DFT results

r2SCAN run on Ca2PdCu in P2_1/m finished: hyperbolic spectral bandwidth Δ(ħω) = 0.00 eV, average imaginary part of the interband relative permittivity (800–2500 nm) = 22